formula	space group	functional	remark	enthalpy of mixing ΔH_mix from the I41/amd end members Pb2SeTe and Sn2SeTe [meV atom⁻¹]
Sn3PbSe2Te2	Imm2, No. 44	TPSSh	doubtful: it includes the strain energy of another functional's geometry	3.563